According to r²SCAN, AlGeO6Ta [P42nm, #102] has a Debye temperature from elastic wave velocities of 690.1 K.
According to PET-OMat-S (machine-learned potential), LaAg2AlPb [I4mm] (1 + 1 superlattice) has a Debye temperature from elastic wave velocities of 200.4 K.
According to SevenNet-0+D3(BJ) (machine-learned potential), KO3Ta [R-3, #148] has a Debye temperature from elastic wave velocities of 309.9 K. As measured, KO3Ta (cubic perovskite, Pm-3m) has a Debye temperature of 594 K (from elastic constants).
At the PET-OMat-S (machine-learned potential) level, GeSi3C3Sn [Cm] shows a Debye temperature from elastic wave velocities of 631.6 K.
According to optPBE-vdW, CuHfMgZn [F-43m, #216] has a Debye temperature from elastic wave velocities of 313.3 K.
According to GGA-PBEsol, AsNbPTa [Pmm2, #25] has a Debye temperature from elastic wave velocities of 444.4 K.
At the GGA-PBEsol level, Mg2SeTe [R-3m, #166] shows a Debye temperature from elastic wave velocities of 329.6 K.